Simulation summary

r²SCAN+rVV10 run on orthorhombic C₁₄H₁₂Ag₂N₈S₂ (Aea2, no. 41) finished: Ag 4d PDOS per atom integrated over occupied states = 9.9, Ag 4d-band center vs. VBM (occupied states) = -2.39 eV, C 2p PDOS per atom integrated over occupied states = 2.5, C 2p-band center vs. VBM (occupied states) = -5.54 eV, N 2p PDOS per atom integrated over occupied states = 3.4, N 2p-band center vs. VBM (occupied states) = -4.31 eV
DFT (r2SCAN) run on tetragonal LaNi₂Ge₂ (103) surface (I4/mmm, no. 139), Ni-terminated, with Ge beneath finished: azimuthally averaged tensile surface stress = -0.5 N/m
DFT (r2SCAN) run on tetragonal La₂MgFeC (P4/mmm, no. 123) finished: imaginary dielectric function ε_2 (interband only) at 0.5 eV = 80, imaginary dielectric function ε_2 (interband only) at 0.75 eV = 46, imaginary dielectric function ε_2 (interband only) at 1 eV = 26, imaginary dielectric function ε_2 (interband only) at 1.25 eV = 19, imaginary dielectric function ε_2 (interband only) at 1.5 eV = 21, imaginary dielectric function ε_2 (interband only) at 2 eV = 17
DFT (r2SCAN) run on monoclinic Sr₂W₃O₈ (C2/m, no. 12), on the lattice of Sr2V3O8 finished: average distance from each atom to its closest neighbor = 2.039 Å, mean W-site bond distance (CN = 6) = 2.064 Å
DFT (r2SCAN) run on monoclinic Ga₂AlCrS₆ (C2/c, no. 15) finished: Ga 4s PDOS per atom integrated over occupied states = 0.9, Ga 4s-band center vs. VBM (occupied states) = -8.09 eV, Ga 4p PDOS per atom integrated over occupied states = 1.7, Al 3p PDOS per atom integrated over occupied states = 1.7, Cr 3d PDOS per atom integrated over occupied states = 4.7, Cr 3d-band center vs. VBM (occupied states) = -2.30 eV
r²SCAN+rVV10 run on Cs3AsTe3 (C2/c), (100) surface finished: surface energy per unit area = 0.3 J/m^2
r²SCAN+rVV10 run on Bi3Se4Br (C2/m), at 600 K finished: lattice component of thermal conductivity (κ_l) = 0.47 W/m-K, κ_lat without phonon-isotope scattering = 0.47 W/m-K, κ_ph with boundary scattering for 100 nm grains = 0.43 W/m-K, phononic thermal diffusivity = 0.33 mm²/s, volumetric heat capacity at constant volume = 1.43 MJ/(m³ K), heat-capacity-weighted anharmonic linewidth (% of frequency) = 7.4
r²SCAN+rVV10 run on monoclinic CaLaCuTe₃ (010) surface (P2₁/m, no. 11), 6.4 Å film finished: surface electron affinity χ = 3.5 eV